DFT results

r²SCAN+rVV10 predicts that KWOF5 (Cm) has a volume of the conventional unit cell (16 atoms) of 234.7 Å³ and a volume per atom of 14.67 Å³.